Calculated properties

* orthorhombic BaSrZnP2 (space group #36), temperature: 900, bands: hse06, doping: 19: Boltzmann transport at a constant relaxation time (r²SCAN's bands fitted to HSE06's, with spin-orbit coupling) n-type Seebeck coefficient S (10¹⁹ cm⁻³, 900 K, CRTA) -356 μV/K, conductivity mass of electrons (n = 10¹⁹ cm⁻³, T = 900 K) 0.42 mₑ, Nv*K* (n-type, 10¹⁹ cm⁻³, 900 K) 1.4, peak thermoelectric power factor (PF) for electrons at 900 K with a constant relaxation time of 10 fs 20.6 μW/(cm K²), maximum n-type power factor along the best axis at 900 K (τ = 10 fs) 46.7 μW/(cm K²), ratio of the maximum n-type power factor along the best axis to the worst-axis power factor at the same carrier concentration and 900 K 15.7